Computed values

Bi3InMo2O12 (C2/c) was studied in r2SCAN meta-GGA, where its gap slope with pressure equals -96.4 meV/GPa, its calculated gap slope with log volume equals 6.11 eV, its calculated least direct gap slope with log volume equals 6.30 eV and its hydrostatic bulk modulus equals 63.4 GPa.